First-principles data

orthorhombic Li$_{11}$Ti$_{24}$N$_{36}$ (Cmmm)
functional: r²SCAN
bulk elastic modulus: 216 GPa

hexagonal MgAgAu$_{6}$ (P$\bar{6}$m2)
functional: r²SCAN
magnesium electric field gradient (V$_{zz}$): -0.16 ×10²¹ V/m²
asymmetry parameter of the electric field gradient at Mg: 0.00
Mg NQCC (absolute value): 0.791 MHz
highest nuclear quadrupole resonance frequency of magnesium: 0.237 MHz

CsF(100) (Fm$\bar{3}$m) deposited on InAs(110) (F$\bar{4}$3m), fit 2
functional: r2SCAN+rVV10 with HSE06 band edges
valence band offset E$_{v}$(CsF) − E$_{v}$(InAs): -4.03 eV
conduction band offset E$_{c}$(CsF) − E$_{c}$(InAs): 3.03 eV

InYSn2 (P4/mmm)
functional: SCAN
volume: 25.1 Å³/atom

monoclinic KCa(NH$_{2}$)$_{3}$ (P2$_{1}$/c)
functional: r2SCAN shifted to the HSE06 gap
refractive index n$_{b}$ at 589 nm: 1.63
refractive index at 589 nm normal to the bc plane: 1.63
refractive index n in the crystallographic c direction at λ = 589 nm: 1.71

tetragonal Mo$_{3}$Fe$_{2}$ (P4/m), double counting: fixed, bands: r2scan, kelvin: 600
functional: r2SCAN+DMFT at 600 K with a fixed double counting
percentage of magnetic-ion-derived states at the poorer edge of the DMFT gap E$_{g}$, reported as 0 if E$_{g}$ is zero or set by a wide band: 0.00 %

orthorhombic AgGeO(AsO$_{4}$) (Pna2$_{1}$)
functional: r2SCAN+rVV10
ρ: 5.59 g/cm^3
atomization energy per atom: 4.39 eV atom⁻¹

monoclinic C$_{2}$H$_{7}$MnO$_{8}$P (P2$_{1}$/c)
functional: r2SCAN+U+rVV10
electron effective mass at 21° from [101]: 6.8 m_0
effective electron mass in the b direction: 24 m_0
electron effective mass at 3° from [10$\bar{1}$]: 25 m_0

monoclinic NbTe$_{4}$ (C2/c), $\mathrm{Fe_{Nb}}$ center, 1 out of 6
functional: N12
remark: doubtful: the moment doesn't fit the electron count, so bands are partly filled on this k-mesh
total spin moment m$_{s}$ of the cell: 2.553 μ_B
max. atomic spin moment m$_{s}$: 2.276 μ_B

alpha-quartz SiO2 (P3221), F on O's site next to a vacancy of Si
functional: HSE06
remark: F_O–v_Si(-3) may not be converged
(2−/3−) charge transition level above the VBM: 4.87 eV
(2−/3−) charge transition level below the CBM: 2.92 eV

orthorhombic Pb$_{2}$AuUS$_{5}$ (Cmc2$_{1}$)
functional: r2SCAN+rVV10
ΔE$_{f}$: -0.87 eV atom⁻¹

monoclinic Nb$_{2}$MnSi$_{2}$ (C2/m)
functional: r²SCAN
Nb-4d N(E$_{F}$) per eV per Nb atom: 0.49
Mn-3d N(E$_{F}$) per eV per Mn atom: 0.56
Si-3p N(E$_{F}$) per eV per Si atom: 0.069

MgSc2HfS6 (R3)
functional: r²SCAN
conduction-band effective mass parallel to the ab plane: 1.1 m_0
c-axis electron effective mass: 3.1 m_0

Nd2Tb4O8(O2) (Cm)
functional: r²SCAN
volume: 14.2 Å³/atom

TlCr(SeO4)2 (P-3)
functional: r2SCAN shifted to the HSE06 gap
direct absorption onset at α = 1 μm⁻¹: 5.00 eV
calculated absorption onset relative to the band gap: 0.38 eV
direct absorption onset at α = 10 μm⁻¹: 5.56 eV
coefficient of direct absorption for 589 nm light: 0.00 per μm
η$_{max}$ of an ideal 0.5 μm thick solar cell (direct transitions only): 0.0 %

monoclinic Sr$_{5}$Ga$_{6}$O$_{14}$ (P2$_{1}$/c), holes in the valence band
functional: HSE06 with spin–orbit coupling
remark: The holes are so heavy that they may hop rather than move in bands, which the calculation assumes
Seebeck coefficient (1e+18 cm⁻³ doping, 900 K): 804 μV/K
Seebeck coefficient (1e+19 cm⁻³ doping, 900 K): 605 μV/K
Seebeck coefficient (1e+20 cm⁻³ doping, 900 K): 407 μV/K
Seebeck coefficient (1e+21 cm⁻³ doping, 900 K): 208 μV/K

orthorhombic NbMoCo$_{2}$Si$_{2}$ (Pmn2$_{1}$)
functional: r²SCAN
mean formation energy of a set of vacancies: 2.11 eV

BaCaPb2Sn2 (R-3m)
functional: r²SCAN
ΔE$_{f}$: -0.55 eV atom⁻¹

monoclinic InSbS (C2/m), $\mathrm{Br_{S}}$ center
functional: HSE06
remark: further charges may be stable
(+/−) charge transition level above the VBM: 1.17 eV
(+/−) charge transition level below the CBM: 0.24 eV

GeSb4S7 (P21/m), (001) surface, ending in S over Sb, from the bulk band edges
functional: r2SCAN+rVV10
surface ionisation energy: 5.58 eV

hexagonal Eu$_{5}$(PO$_{4}$)$_{3}$Cl (P6$_{3}$/m)
functional: r²SCAN
conduction-band effective mass parallel to the ab plane: 0.56 m_0
c-axis electron effective mass: 0.46 m_0

cubic Sr$_{6}$ZrO$_{8}$ (Fm$\bar{3}$m)
functional: HSE06
calculated E$_{gap}$: 5.30 eV

tetragonal Sc$_{2}$NbAlC (P4/mmm)
functional: LDA
mean density of states in a window of roughly ±0.2 eV centred on E$_{F}$: 0.553 states/eV per atom

Ru3AlCo3 (R3m), -1.2% uniaxial strain along [0001]
functional: r²SCAN
remark: not the ground state; doubtful
strain energy: 2.273 meV atom⁻¹
σ$_{uniaxial}$ (tensile > 0): -4.422 GPa

tetragonal Fe$_{4}$Pd$_{5}$Au (P4/mmm)
functional: r²SCAN
imaginary part of the dielectric constant due to interband transitions at 3 eV: 13
imaginary part of the dielectric constant due to interband transitions at 5 eV: 5.7

tetragonal Sr$_{6}$MgIn (I4/mmm)
functional: r²SCAN
shear modulus of elasticity: 11.2 GPa
Young's modulus E: 27.6 GPa
Poisson ratio: 0.22
ρ: 3.04 g/cm^3
bulk modulus B: 16.7 GPa
universal elastic anisotropy index: 0.58

rhombohedral Hg$_{4}$MgSe$_{2}$Te$_{3}$ (R3m)
functional: r²SCAN
ρ: 6.982 g/cm^3
nearest-neighbor distance averaged over all atoms: 2.749 Å
unit cell dimension a: 4.518 Å
cell parameter along the c axis: 55.18 Å
mean distance d$_{avg}$ of the 4 nearest atoms from the Mg site: 2.709 Å

tetragonal Sr$_{3}$Ca$_{4}$Zn (P4/mmm)
functional: PBEsol
ΔE$_{f}$: -0.02 eV atom⁻¹

rhombohedral Ti$_{3}$V$_{3}$Ir$_{2}$ (R32)
functional: r²SCAN
magnetization M: 0.00 μ_B/atom

monoclinic V$_{12}$Si$_{5}$O$_{24}$ (C2)
functional: r2SCAN+U
maximum altermagnetic spin splitting: 0.15 eV
mean altermagnetic band splitting: 0.027 eV
E(lowest non-altermagnetic order) − E(lowest altermagnetic order): 4.6 meV per magnetic atom

cubic Cu$_{3}$B$_{7}$O$_{13}$Cl (F$\bar{4}$3c)
functional: r2SCAN+U
Cu 3d orbital occupancy per atom: 9.2
occupied Cu 3d band center relative to the valence band maximum: -3.65 eV
B 2p orbital occupancy per atom: 1.0
occupied B 2p band center relative to the valence band maximum: -6.27 eV
O 2p orbital occupancy per atom: 4.9
occupied O 2p band center relative to the valence band maximum: -4.15 eV

Rb4Au6Se3S2 (P-62c), (10-12) surface, slab: large
functional: the study of adsorption in HSE06+D4 (starting from r2SCAN+rVV10's structures)
CO adsorption energy (HSE06+D4): -0.12 eV